Calculated properties

Calculations on CuCr4O12 (C2) with r²SCAN+U yield an elastic constant (C46) of -2.3 GPa.

Calculations on In4AsP3 (#215) with r²SCAN+rVV10 yield a mean linear thermal expansion at 300 K of 4.6 ppm/K, a mean linear thermal expansion from 300 to 1000 K of 5.2 ppm/K, a fully quasi harmonic thermal expansion at 300 K of 4.7 ppm/K, a mean Gruneisen parameter at 300 K of 0.64, a thermal pressure at 300 K of 0.93 MPa/K and a zero point swelling of 0.36 % of volume.

Calculations on Ba2Sr3Ca2 (C2/m) with r2SCAN yield an elastic constant (C44) of 12.6 GPa, an elastic constant (C55) of 9.0 GPa, an elastic constant (C66) of 12.7 GPa, an elastic constant (C15) of 4.9 GPa, an elastic constant (C25) of -0.7 GPa and an elastic constant (C35) of -4.6 GPa.

With r2SCAN, we obtain for Rb3OI (#221) a computed gap's slope with the logarithm of the volume of -1.67 eV, a gap's slope with pressure of 88.6 meV per GPa and a computed least direct gap's slope with the logarithm of the volume of -1.67 eV.

With r²SCAN+rVV10, we obtain for chalcopyrite AgGaTe2(101) covered by tetragonal ScVO4(100) a work of separation of 0.28 J/m², a shortest distance across of 1.96 Å and an interface dipole of -0.16 eV.

With r2SCAN, we obtain for NiCu3 (#12) a phonon-limited resistivity at 300 K of 2.8 μΩ cm. Measurements on Cu0.75Ni0.25 (alloy, Fm-3m) find a resistivity of 30.6 μΩ cm (polycrystal, 293 K, annealed, nominal composition).

With r²SCAN+U, we obtain for Ba5Ho8Mn4O21 (I4/m) (remark: without LO-TO splitting) a top optical phonon of 610 cm-1.

With PET-OMat-S (machine-learned potential), we obtain for Na6Ga2As3P (#8) a bulk modulus of 23 GPa.

With r²SCAN+rVV10 with HSE06 band edges, we obtain for GaS on WTeS (remark: this method failed a lab check: barrier for holes) a hole barrier from the lower sheet into the upper of 0.795 eV.

With r2SCAN, we obtain for CoTi2Se4 (#12) an energy of formation of -1.09 eV/atom.

Calculations on monolayer MoSi2N4 stacked on monolayer BiI3 with r²SCAN+rVV10 yield a binding energy of 13.5 meV/Å², a spacing of 3.53 Å and an interface dipole of -0.0632 eV.

With r²SCAN shifted to the HSE06 gap, we obtain for CsPrMo2O8 (Pccm) a refractive index at 589 nm (along a) of 2.00, a refractive index at 589 nm (along b) of 1.99 and a refractive index at 589 nm (along c) of 1.96.